r2SCAN predicts that AsB₂TcZr₄ [I4/mcm] has a magnetic moment of 0.00 μB/formula unit. PBE predicts that In₂P₂Sr [P6₃/mmc] has a net magnetic moment of 0.00 μB per formula unit. r2SCAN predicts that Al₃InN₄ [P6₃mc] has a magnetic moment of 0.00 μB/formula unit. r2SCAN predicts that N₂Te₃Y₄ [Pnna] has a net magnetic moment of 0.00 μB/formula unit. OFR2 gives Al₄Co₂NiRu [Pmm2] a net magnetic moment of 0.39 μB/formula unit. HSEsol gives Na2CrF4 [P21/c] a magnetic moment of 4.00 μB per formula unit. HSE06 predicts that GaKSb₄ [Pnma] has a net moment per formula unit of 0.00 μB. r2SCAN gives Al₂Ca₃Co₅Si₅ [I4mm] a total spin moment of 0.00 μB per formula unit. vdW-DF-cx predicts that Y2N [R-3m] has a net magnetic moment of 0.00 μB/formula unit. LDA predicts that AsLiMnO [Pmma] has a net magnetic moment of 0.00 μB per formula unit. r2SCAN predicts that Co₅Ge [C2/m] has a total spin moment per formula unit of 8.12 μB. r2SCAN gives epsilon-bismuth(III) oxide [Pccn] a total spin moment of 0.00 μB/formula unit.